First-principles data

| crystal | space group | functional | remark | magnetic moment [μB/formula unit] |
|---|---|---|---|---|
| Sr₂SnRuO₆ | No. 87 | DFT-LDA | another spin order may be lower | 2.02 |
| MgNiP | I41md | r2SCAN meta-GGA | - | 0.00 |
| La₃ScIn₂ | No. 65 | r2SCAN meta-GGA | - | 0.00 |
| SiO₂ | No. 178 | r2SCAN meta-GGA | - | 0.00 |